Simulation summary

crystal, space group, case, method, remark, result, observed
PaOBr, C2/m, -, r2SCAN+rVV10, -, field gradient Vzz (O) 1.70 ×10²¹ V/m²; field gradient's asymmetry (O) 0.05; quadrupole coupling size (O) 1.05 MHz; highest NQR line (O) 0.315 MHz; field gradient Vzz (Br) 3.39 ×10²¹ V/m²; field gradient's asymmetry (Br) 0.09, -
CdSe, "P42/mnm, no. 136", -, r2SCAN+rVV10, -, electron density of states mass 0.11 m_e; effective density of conduction states at 300 K 9.5e+17 per cm³; distance to the next conduction band 1.74 eV; hole mass 1.3 m_e; hole density of states mass 2.1 m_e; effective density of valence states at 300 K 7.5e+19 per cm³, CdSe (P63mc): hole mass 0.6 m_e
Na3NpO4(OH)2, "Fdd2, no. 43", electrons in the conduction band, r2SCAN+SOC, "The undoped crystal's own electrons and holes change the coefficient by 10 μV/K or more up to 10²⁰ per cm³ at 900 K, and the second set's often at heavier doping and lower temperature too. Those values, of which some even have their sign reversed, hang on the gap, and on giving electrons and holes the same relaxation time. r2SCAN usually makes a gap too narrow. HSE06 gives these bands a gap of 3.14 eV; The electrons are so heavy that they may hop rather than move in bands, which the calculation assumes", Seebeck coefficient at 900 K (doping 1e+18 per cm³) 797 μV/K, -
SrSe2, "Pnma, no. 62", -, r2SCAN+rVV10 shifted to the HSE06 gap, -, refractive index at 589 nm (along a) 3.89; refractive index at 589 nm (along b) 7.05; refractive index at 589 nm (along c) 3.07, -
Hf6Co5Rh, "C2/m, no. 12", -, r²SCAN, -, states at the Fermi level per eV per atom of its element (Hf 5d) 0.43; states at the Fermi level per eV per atom of its element (Co 3d) 0.29; states at the Fermi level per eV per atom of its element (Rh 4d) 0.19, -
Ag4Ga4Se7Te, "P3m1, no. 156", on the lattice of In4Ga4Se7Te, vdW-DF-cx, -, density of states within about 0.4 eV of the Fermi level 0.698 states/eV per atom, -
BiP, C2/m, -, r2SCAN+rVV10, -, formation energy 0.08 eV per atom, -
Hg2MoO4, "Pc, no. 7", (0 1 0)-oriented surface, r²SCAN, -, surface ionization energy 6.60 eV, -
Sr2CuGa, "P21/m, no. 11", -, r²SCAN, -, quadrupole coupling size (Ga) 21.2 MHz; highest NQR line (Ga) 12.1 MHz, -
NiFeV4O12, "C2, no. 5", -, r2SCAN+U, -, magnetisation 0.29 T, -
CaYSc2Se4, P2/m, -, r²SCAN, -, elastic constant (C44) 62.6 GPa; elastic constant (C55) 62.9 GPa; elastic constant (C66) 46.6 GPa; elastic constant (C15) -23.1 GPa; elastic constant (C25) 24.9 GPa; elastic constant (C35) -0.2 GPa, -
cubic TiNiSn (100) on monoclinic Al2O3 (100), -, -, r2SCAN+rVV10 with HSE06 band edges, -, valence offset (film less substrate) 3.97 eV; conduction offset (film less substrate) -2.07 eV, -
Sr3Fe2O5, "Immm, no. 71", "(1 0 1)-oriented surface, terminated by a half layer of Sr over Sr and O", r2SCAN+U, -, outer atoms move out from slab middle (Sr) -0.28 Å, -
Fe11Ge5, "P4/mmm, no. 123", -, r²SCAN, -, states at the Fermi level 0.39 per eV per atom, -
Ba3Zn5In2O11, "F-43m, no. 216", at 600 K, r²SCAN, -, frequency below which heat is carried (50%) 43 cm-1; frequency below which heat is carried (90%) 91 cm-1, -
Zr3PbC, "Cmcm, no. 63", -, GGA-PBEsol, -, density of states within about 0.2 eV of the Fermi level 0.486 states/eV per atom, -